{"compound": "fcc Pd", "method": "r²SCAN", "unit cell volume (4 atoms) [Å³]": 59.95, "volume per atom [Å³]": 14.99}
{"compound": "Cu15Hg8ReSi8Te24S8", "space_group": "P1", "method": "r2SCAN+rVV10", "unit cell volume [Å³]": 1619, "number of formula units Z": 1}
{"compound": "MgCdZn3S5", "space_group": "R3m", "method": "SG4", "unit cell volume (hexagonal axes, 30 atoms) [Å³]": 626.2, "volume per atom [Å³]": 20.87}
{"compound": "w-BN", "method": "r2SCAN+D4", "volume of the unit cell (4 atoms) [Å³]": 23.45}